Computed values

Crystal & Space group & Case & Theory & Remark & Result & measured \\
\hline
Si(111) with a VSi$_2$ overlayer, with interfacial Ir & - & - & r²SCAN & - & interface energy E$_{int}$ 1.04 J/m² & - \\
FeCo$_3$Ni$_2$Zn$_2$N$_2$ & Fmmm & - & r²SCAN+rVV10 & doubtful: the cell and its end members may not have kept one structure & mixing energy relative to Fe$_2$NiZnN and Co$_2$NiZnN in the P4/mmm structure -8.265 meV per atom & - \\
CsCaP3O9 & Pnma & - & r²SCAN & - & Cs rms displacement from equilibrium along a, ⟨u_a²⟩^(1/2), at 298 K 0.149 angstrom; root mean square displacement (RMSD) of Cs along the crystallographic b axis at 298 K 0.160 angstrom; u$_{rms}$,∥c(Cs, 298 K) 0.124 angstrom; Ca rms displacement from equilibrium along a, ⟨u_a²⟩^(1/2), at 298 K 0.095 angstrom; root mean square displacement (RMSD) of Ca along the crystallographic b axis at 298 K 0.094 angstrom; u$_{rms}$,∥c(Ca, 298 K) 0.091 angstrom & - \\
Sm$_2$Pd$_2$In & P4/mbm & - & phonons alone in r²SCAN, at 300 K & - & electron MFP at 300 K from r²SCAN 5.0 nm & - \\
C$_{12}$H$_{14}$Cl$_4$N$_2$Pt & P-1 & - & r²SCAN+rVV10 & - & distance to the convex hull 154 meV per atom; cohesive energy 4.66 eV per atom; theoretical density 2.45 g cm⁻³; formation energy with SOC -0.225 eV per atom & - \\
Zr$_2$Co$_2$Sn & P4/mbm & - & r²SCAN & - & B$_0$ 132 GPa & - \\
La$_2$Ti$_2$O$_5$S$_2$ & I4/mmm & - & HSE06 with spin–orbit coupling & - & σ$_a$/τ (undoped, 900 K) 5.2e-05 ×10¹⁸ per Ω m s & - \\
MgFe2O4 & Cmcm & - & r²SCAN+U & - & magnetic moment per atom 0.00 μB/atom & MgFe2O4 (spinel, Fd-3m): saturation moment per atom = 0.157 μB \\
RhPtZn4 & C2/m & - & r²SCAN & - & unscreened free-carrier plasma energy ħω_p 6.74 eV; lowest bare plasma energy over all polarisations 5.15 eV; lowest plasmon frequency 15.38 eV; LSPR quality factor −ε′/ε″ (λ = 633 nm) 0.30; solar absorptivity of the opaque material 36 %; luminous transmittance of a 10 nm thick film 30 % & - \\
Hf$_2$Zr$_2$C$_2$SeS & P-6m2 & 37% unlike-species pairs, P-6m2 ordering & LDA & doubtful: it includes the strain energy of another functional's geometry & E$_{rel}$ (reference: P-6m2 ordering, 32% unlike pairs) 1.444 meV per atom & - \\
NbMoW$_{10}$ & P-1 & - & r²SCAN+SOC & doubtful: it includes the strain energy of another functional's geometry & E$_{form}$ -0.02 eV per atom & - \\
Ni$_3$AgSn$_3$ & Cm & - & PET-OMat-S (machine-learned potential) & - & B$_0$ 97 GPa & - \\